rev-vdW-DF2 gives Ag2HgSiSe4 [I-42m] a formation enthalpy of -0.20 eV atom⁻¹.
r²SCAN gives a random alloy of Si0.933W0.067C [F-43m] a formation enthalpy of -0.17 eV atom⁻¹.
PBEsol gives PdCo4Ni2 [R3m] a formation enthalpy of 0.07 eV atom⁻¹.
HSE06 predicts that Cd2GaZr [I4/mmm] has a formation enthalpy of -0.16 eV atom⁻¹.